Computed values

Within r2SCAN, the (0001) surface of rhombohedral MgSbO3 [R3] is found to have a surface energy γ of 0.22 J m-2.
Within r2SCAN, the (011) surface of Ni8Pt [Immm] is found to have a surface energy γ of 1.88 J m-2.
The (20-21) surface of hexagonal ZrP [P63/mmc] was studied in r2SCAN, where its surface energy γ equals 1.49 J m-2.
The (010) surface of CoSi [P21/c] (8.7 Å film) was studied in r2SCAN, where its surface energy γ equals 2.18 J m-2.
The (0001) surface of TlBiSe2 [R-3m] was studied in r2SCAN+rVV10, where its surface energy γ equals 0.34 J m-2.
Within r2SCAN, the (100) surface of monoclinic Lu2BeSi [P2_1/m] is found to have a surface energy γ of 1.05 J m-2.
Within EAM (force field), the (110) surface of tetragonal Pt4Au5 [I4/mmm] (6.0 Å thick film) is found to have a surface energy γ of 1.26 J m-2.
Within r2SCAN, the (023) surface of orthorhombic VO [Cmcm] is found to have a surface energy γ of 1.71 J m-2.
Within optB88-vdW, the (010) surface of Y2RhSn [P21/m] (7.7 Å film) (remark: doubtful: it includes the strain energy of another functional's geometry) is found to have a surface energy γ of 1.30 J m-2.
Within r2SCAN, the (10-11) surface of rhombohedral Zr5C4 [R-3m] (top layer Zr, then C, Zr, C, Zr, Zr, C and C) is found to have a surface energy γ of 2.77 J m-2.
The (100) surface of tetragonal Nb2RuB2 [P4/mnc] (top layer Nb, then Nb and 2 B) was studied in r2SCAN, where its surface energy γ equals 3.19 J m-2.
Within r2SCAN, the (111) surface of cubic MnCu4Sn [F-43m] is found to have a surface energy γ of 1.40 J m-2.
The (201) surface of olivine-type Mg2SiS4 [Pnma] (top layer S, then a half layer of Mg, MgS and S) was studied in r2SCAN, where its surface energy γ equals 0.53 J m-2.
The (100) surface of orthorhombic LiSCN [Pnma] (top layer S, then C) was studied in r2SCAN, where its surface energy γ equals 0.14 J m-2.
The (100) surface of NbO-type MoN was studied in r2SCAN, where its surface energy γ equals 1.79 J m-2.
Within r2SCAN, the (010) surface of orthorhombic Sc4HfN5 [Immm] (4.5 Å thick film) is found to have a surface energy γ of 1.52 J m-2.